Simulation summary

La4N2Se2S in C2/m, electrons by HSE06+SOC -> Seebeck coefficient at 900 K (doping 1e+18 per cm³) -668 μV/K, Seebeck coefficient at 900 K (doping 1e+19 per cm³) -470 μV/K, Seebeck coefficient at 900 K (doping 1e+20 per cm³) -272 μV/K, Seebeck coefficient at 900 K (doping 1e+21 per cm³) -86 μV/K